Simulation summary

formula	symmetry	theory	remark	result
Cr2Ru3Sn	P4/mmm	r2SCAN meta-GGA	another spin order may be lower	net moment 3.95 μB/formula unit
EuPd2	Fd-3m	r2SCAN+rVV10	-	magnetic moment 7.06 μB per formula unit
Ni6AgCu	P-1	r2SCAN meta-GGA	another spin order may be lower	magnetic moment 3.87 μB/formula unit
Rh2CoNiAl4	P4mm	DFT (PBEsol)	-	magnetic moment 0.31 μB/formula unit
LiNiSb	P-43m	r2SCAN meta-GGA	-	magnetic moment 0.00 μB/formula unit
RuTa2O7	C2/c	r2SCAN+rVV10	-	magnetic moment 0.00 μB/formula unit
NiW2O6	Immm	r2SCAN+U	-	net magnetic moment 0.00 μB/formula unit
C2Cl4F2	P2_1/c	rev-vdW-DF2	-	magnetic moment 0.00 μB per formula unit
Ca2PbIrO6	R3	r2SCAN meta-GGA	the magnetic order is undecided	magnetic moment 0.00 μB per formula unit
YbNi2H6	P6/mmm	r2SCAN meta-GGA	-	net magnetisation 0.00 μB per formula unit
ZrVSbO7	Cc	r2SCAN+rVV10	-	net moment m per formula unit 0.00 Bohr magnetons
NbPtAu	I4mm	r2SCAN meta-GGA	-	magnetic moment 0.00 μB per formula unit